First-principles data

[DFT-PBEsol] ZrPdAg (I4mm): cell volume = 105.0 Å³, number of formula units Z = 2, volume per atom = 17.50 Å³